Formula  Space group  Case  Method  Λ_median of heat-carrying phonons [nm]  Median vg of heat-carrying phonons [km s⁻¹]  κ-weighted median phonon relaxation time [ps]
Er₆CoBr₁₀  P1̄  at 600 K  r2SCAN+rVV10  13  1.5  7.5
CuAlSeS  I212121  at 300 K  DFT-r2SCAN  140  2.6  51
BaPr2CuO5  P4/mbm  at 600 K  DFT-r2SCAN  5.2  2.5  2.4
CaAl₂As₂  R3̄m  at 300 K  DFT-r2SCAN  43  2.8  14
huntite-type YbAl₃(BO₃)₄  -  at 300 K  DFT-r2SCAN  8.7  3.3  2.4
CaSc₂VO₆  P1  at 300 K  r2SCAN+U  41  4.2  9.1
Zn3SeS2  Cc  at 600 K  DFT-r2SCAN  92  2.6  32
SrCrF₄  I4/mcm  at 600 K  r2SCAN+U  14  2.6  5.1